DFT results

1. BaNiO₂ in Cmcm, #63, wavelength: 430, thickness: 400, diameter: 20, bias: 0.8, gap: HSE06, bands: semilocal, shift: -0.16: a photodiode's simulation (drift-diffusion from r²SCAN+U and HSE06, with an input set by hand) (remark: with an input set by hand) photodiode bandwidth 2.35 GHz, quantum efficiency at 430 nm 71 %, bandwidth-efficiency product 1.67 GHz, saturation current density 2464.8 A/cm²
2. alpha-antimony(III) oxide: a photodiode's simulation (drift-diffusion, with HSE06's gap and carriers and r²SCAN's spectrum) (remark: for evenly absorbed light, since the calculation absorbs none) photodiode bandwidth 0.78 GHz, saturation current density 205.2 A/cm²